Calculated properties

| Compound | Space group | Theory | Remark | Result |
|---|---|---|---|---|
| Ba3In2UO9 | P-3m1, no. 164 | r²SCAN+rVV10 | - | volume of the unit cell (15 atoms) 229.8 Å³; volume per atom 15.32 Å³ |
| gold | - | DFT (PBEsol) | - | unit cell volume 67.89 Å³; number of atoms in the cell 4 |
| CsCl-type ScAg | - | PET-MAD-S 1.6 (machine-learned potential) | - | cell volume (2 atoms) 40.09 Å³ |
| ordered Na0.75Li0.25Cl | Imm2, no. 44 | r2SCAN meta-GGA | - | unit cell volume 402.3 Å³; number of atoms in the cell 16; volume per atom 25.15 Å³ |
| NaAg2CuCl6 | P1, no. 1 | r²SCAN+U | - | conventional cell volume 230.5 Å³; number of atoms in the cell 10 |
| NOF3 | R3m | r²SCAN+rVV10 | - | conventional cell volume (hexagonal axes, Z = 3) 207.4 Å³ |
| ordered Mg2Si0.75Ge0.25O4 | Pm, no. 6 | rigid-ion Morse (force field) | - | unit-cell volume (28 atoms) 300.6 Å³ |
| YLaPdCu | F-43m, no. 216 | optB88-vdW | - | unit cell volume (Z = 4) 367.5 Å³ |
| Ba2Sr2Y2Cu6O13 | Fmm2, no. 42 | r2SCAN meta-GGA | - | unit cell volume 1362 Å³; number of atoms in the cell 100; volume per atom 13.62 Å³ |
| delta-Pd2Al3 | - | PW91 | - | unit cell volume (Z = 1) 82.41 Å³; volume per atom 16.48 Å³ |
| ditantalum pentoxide | Pnma, no. 62 | HSE06 hybrid DFT | - | unit cell volume 499.0 Å³; number of atoms in the cell 28 |
| TlThF5 | P21/c, no. 14 | r2SCAN meta-GGA | - | cell volume V (Z = 4) 461.4 Å³ |
| calcium magnesium silicide | Pnma, no. 62 | optB86b-vdW | - | cell volume V 269.9 Å³; number of formula units Z 4; volume per atom 22.49 Å³ |
| La3Y3Zn3Mg2Al | Imm2, no. 44 | MACE-MPA-0 (machine-learned potential) | - | cell volume (24 atoms) 632.9 Å³; volume per atom 26.37 Å³ |
| HoV2B6 | P6/mmm, no. 191 | DFT (PBE) | - | volume of the conventional unit cell 80.91 Å³; number of formula units Z 1; volume per atom 8.990 Å³ |
| LaBeB5 | P4mm, no. 99 | r2SCAN meta-GGA | - | unit cell volume 77.35 Å³; number of formula units Z 1 |
| Ta3C | C2/m, no. 12 | r2SCAN meta-GGA | - | conventional cell volume (8 atoms) 121.3 Å³; volume per atom 15.16 Å³ |
| alpha-cristobalite GeO2 | P41212 | DFT (PBEsol) | - | volume of the conventional unit cell 178.2 Å³; number of atoms in the cell 12 |
| Sn2F3I | Cmcm, no. 63 | DFT (PBEsol) | - | unit cell volume 522.8 Å³; number of atoms in the cell 24 |
| Ti6Zn2Al3In | I4mm | DFT (PBEsol) | - | cell volume V 380.9 Å³; number of atoms in the cell 24 |
| IrCoGe2 | P21, no. 4 | MACE-MPA-0 (machine-learned potential) | - | cell volume V (Z = 2) 110.9 Å³ |
| MgInF6 | Fm-3m, no. 225 | DFT-LDA | - | cell volume V 501.0 Å³; number of formula units Z 4 |
| Mn2Pd8P | Immm, no. 71 | r2SCAN meta-GGA | - | unit-cell volume (Z = 2) 330.7 Å³; volume per atom 15.03 Å³ |
| TiMnSb | Pnma, no. 62 | r2SCAN meta-GGA | doubtful | cell volume (Z = 4) 220.1 Å³ |
| Na4B2O5 | C2/c | r2SCAN meta-GGA | - | conventional cell volume (44 atoms) 491.9 Å³; volume per atom 11.18 Å³ |
| In2GaAl2N5 | I-4m2, no. 119 | r2SCAN meta-GGA | - | conventional cell volume 250.5 Å³; number of formula units Z 2; volume per atom 12.52 Å³ |
| PtZn5Co3 | Imm2, no. 44 | DFT (PBEsol) | - | volume of the conventional unit cell 222.5 Å³; number of formula units Z 2; volume per atom 12.36 Å³ |
| YFe2B2 | I4/mmm | r2SCAN meta-GGA | - | unit cell volume 119.2 Å³; number of formula units Z 2 |
| CsRbNa4Cu2S4 | Cmmm, no. 65 | DFT (PBEsol) | - | cell volume 648.6 Å³; number of formula units Z 2 |
| ordered Cd0.5Zn0.5F2 | Cmmm, no. 65 | DFT (PBEsol) | - | unit cell volume 161.4 Å³; number of atoms in the cell 12 |
| ScNbN2 | P63/mmc | DFT-LDA | - | cell volume (Z = 2) 82.88 Å³ |
| LaZn2Ga2 | Fmmm | r2SCAN meta-GGA | - | cell volume V (Z = 4) 390.3 Å³; volume per atom 19.51 Å³ |